Calculated properties

Task: estimate the HSE06 result for a Br-for-S substitution (Br(S)) in tetragonal PdS (remark: further charges may be stable).
Answer: (+/0) thermodynamic transition level above the valence band edge 0.83 eV and (+/0) thermodynamic transition level below the conduction band edge 0.02 eV

Q: What does DD-RSH-CAM give for a Li-for-Be substitution (Li(Be)) in Cd2BeO3 (Cmc21) (remark: further charges may be stable)?
A: The (+/-) thermodynamic transition level above the valence band edge is 1.46 eV and the (+/-) thermodynamic transition level below the conduction band edge is 1.64 eV.